First-principles data

| Compound | Symmetry | Theory | Intraband plasma frequency [eV] |
|---|---|---|---|
| Zr4CuO2 | Cmcm | r2SCAN, from the optical spectrum | 3.34 |
| Y5Ge6 | Cmmm | r2SCAN, from the optical spectrum | 3.26 |
| TaCo3Ga2 | P-3m1 | r2SCAN, from the optical spectrum | 2.18 |
| Sc3Se4 | C2/m | r2SCAN+rVV10, from the optical spectrum | 2.93 |
| HfZrTi2As2 | I4mm | r2SCAN, from the optical spectrum | 3.68 |
| Cu10In7 | C2/m | r2SCAN, from the optical spectrum | 5.40 |
| C14 TaMn2 | - | r2SCAN, from the optical spectrum | 2.07 |
| Y2GeO2 | I4/mmm | r2SCAN+rVV10, from the optical spectrum | 4.84 |
| MgIn8 | I4/mmm | r2SCAN, from the optical spectrum | 7.91 |
| Sc3AsTe2 | C2/m | r2SCAN, from the optical spectrum | 3.13 |